Simulation summary

r²SCAN predicts that Ru5Hf2B4 [Pbam] has an optical dielectric constant (real part, 633 nm) of 18 and an imaginary dielectric function ε2(633 nm) of 19.
r²SCAN gives Au4Zn3Al [I4/mmm] an optical dielectric constant (real part, 633 nm) of -15 and an imaginary dielectric function ε2(633 nm) of 21.
r²SCAN predicts that Pt9SrBa2 [R-3m] has an optical dielectric constant (real part, 633 nm) of -5.0 and an imaginary dielectric function ε2(633 nm) of 23.
r²SCAN gives Ca2CuAu3Zn4 [P-4m2] an optical dielectric constant (real part, 633 nm) of -17 and an imaginary dielectric function ε2(633 nm) of 10.
r²SCAN gives pyrite-type silicon diphosphide an optical dielectric constant (real part, 633 nm) of 29 and an imaginary dielectric function ε2(633 nm) of 9.1.
r²SCAN gives Sn2CaSr [P4/mmm] an optical dielectric constant (real part, 633 nm) of -5.6 and an imaginary dielectric function ε2(633 nm) of 7.3.
r²SCAN predicts that Sr5Ge3 [I4/mcm] has an optical dielectric constant (real part, 633 nm) of 15 and an imaginary dielectric function ε2(633 nm) of 11.
r²SCAN gives In2Au2Sr [P4/nmm] an optical dielectric constant (real part, 633 nm) of -16 and an imaginary dielectric function ε2(633 nm) of 17.